Li1 Rh1 Te2 (No. 164) by r²SCAN+rVV10 => unit cell volume (4 atoms) 85.68 Å³
Fe1 Pd3 (No. 123) by MACE-MPA-0 (machine-learned potential) (remark: not the ground state) => unit cell volume (Z = 1) 59.22 Å³, volume per atom 14.80 Å³